Calculated properties

Ag₂Hf (space group No. 191); DFT (PBEsol); ρ × λ (directional average) 10.58 10⁻¹⁶ Ω m²; in-plane ρ0 × λ (⊥ c) 12.58 10⁻¹⁶ Ω m²; c-axis resistivity–mean free path product 8.032 10⁻¹⁶ Ω m²; ν_VRH 0.334; longitudinal sound speed in the polycrystalline material 3.997 km/s; aggregate shear-wave velocity VS 1.997 km/s
AgNiTe₂ (space group No. 166); DFT (PBEsol); ρ × λ (directional average) 10.28 10⁻¹⁶ Ω m²; in-plane ρ0 × λ (⊥ c) 9.055 10⁻¹⁶ Ω m²; c-axis resistivity–mean free path product 14.08 10⁻¹⁶ Ω m²; ν_VRH 0.362; longitudinal sound speed in the polycrystalline material 3.705 km/s; aggregate shear-wave velocity VS 1.721 km/s
MgLaCuAu (space group R3m); DFT (PBEsol); ρ × λ (directional average) 11.48 10⁻¹⁶ Ω m²; in-plane ρ0 × λ (⊥ c) 9.401 10⁻¹⁶ Ω m²; c-axis resistivity–mean free path product 20.56 10⁻¹⁶ Ω m²; ν_VRH 0.325; longitudinal sound speed in the polycrystalline material 3.594 km/s; aggregate shear-wave velocity VS 1.831 km/s